{"compound": "La₂Zn₃Ga₅", "space_group": "P4̄m2, tetragonal", "method": "DFT-r2SCAN", "colour parameter L*": 83, "color coordinate a*": 1, "b* (CIELAB color)": 2, "CIELAB chroma": 2}
{"compound": "BaCuSe2", "space_group": "P4/nmm", "method": "r²SCAN+rVV10", "colour parameter L*": 44, "color coordinate a*": 13, "CIELAB chroma": 14}
{"compound": "MgPdSn", "space_group": "F-43m", "method": "DFT-r2SCAN", "colour parameter L*": 93, "color coordinate a*": -14, "b* (CIELAB color)": 56, "CIELAB chroma": 58}
{"compound": "Ag₄In₂Al", "space_group": "Cm, monoclinic", "method": "DFT-r2SCAN", "colour parameter L*": 90, "color coordinate a*": 0.00, "b* (CIELAB color)": -1, "CIELAB chroma": 2}
{"compound": "Nb₄ZnB", "space_group": "P4/mcc, tetragonal", "method": "DFT-r2SCAN", "colour parameter L*": 81, "color coordinate a*": 0.00, "b* (CIELAB color)": 3, "CIELAB chroma": 3}
{"compound": "BaSr2Zn2Ga2", "space_group": "R-3m", "method": "r²SCAN+rVV10", "colour parameter L*": 81, "color coordinate a*": -7, "b* (CIELAB color)": 27, "CIELAB chroma": 27}
{"compound": "Cu6Sn5", "space_group": "C2/c", "method": "DFT-r2SCAN", "colour parameter L*": 91, "color coordinate a*": -2, "b* (CIELAB color)": 4, "CIELAB chroma": 5}
{"compound": "Ag₂Au₆Ge", "space_group": "Cmmm, orthorhombic", "method": "DFT-r2SCAN", "colour parameter L*": 90, "color coordinate a*": 0.00, "b* (CIELAB color)": 14, "CIELAB chroma": 14}
{"compound": "RhIr₂Ga₄", "space_group": "I4/mmm, tetragonal", "method": "DFT-r2SCAN", "colour parameter L*": 78, "color coordinate a*": -3, "b* (CIELAB color)": -2, "CIELAB chroma": 3}
{"compound": "Pd₂ZnIn", "space_group": "P4/mmm, tetragonal", "method": "DFT-r2SCAN", "colour parameter L*": 77, "color coordinate a*": 15, "b* (CIELAB color)": 19, "CIELAB chroma": 24}
{"compound": "SrAgZnSi2", "space_group": "I-4m2", "method": "DFT-r2SCAN", "colour parameter L*": 72, "color coordinate a*": 1, "b* (CIELAB color)": -1, "CIELAB chroma": 2}
{"compound": "Mg₅Pt₂Ga₅", "space_group": "C2/m, monoclinic", "method": "DFT-r2SCAN", "colour parameter L*": 86, "color coordinate a*": 0.00, "b* (CIELAB color)": 2, "CIELAB chroma": 2}
{"compound": "Zr₃InN", "space_group": "Cmcm, orthorhombic", "method": "DFT-r2SCAN", "colour parameter L*": 75, "color coordinate a*": 1, "b* (CIELAB color)": 3, "CIELAB chroma": 3}
{"compound": "Sr₃Pt₂", "space_group": "R3̄, rhombohedral", "method": "DFT-r2SCAN", "colour parameter L*": 69, "color coordinate a*": 1, "b* (CIELAB color)": 2, "CIELAB chroma": 2}
{"compound": "Hf₄SnTe₅", "space_group": "C2/m, monoclinic", "method": "r²SCAN+rVV10", "colour parameter L*": 69, "color coordinate a*": 1, "b* (CIELAB color)": 2, "CIELAB chroma": 2}
{"compound": "TaNb14Ge", "space_group": "P4/mmm", "method": "DFT-r2SCAN", "colour parameter L*": 80, "color coordinate a*": 4, "b* (CIELAB color)": 3, "CIELAB chroma": 5}